Simulation summary

formula & symmetry & system & method & energy of cohesion [eV per atom] \\
\hline
Ni2B & I4/mcm & - & r²SCAN & 5.43 \\
Hg1 O4 S1 & Pmn2_1 & r²SCAN-relaxed geometry & AFQMC & 3.56 \\